Simulation summary

Ag in No. 229 by PBE (remark: doubtful) -> electronic DOS in a window of about ±0.2 eV centered on the Fermi energy 0.290 states/eV per atom
w-BN in P63mc by revPBE+D3(BJ) -> electron effective mass 0.58 m_e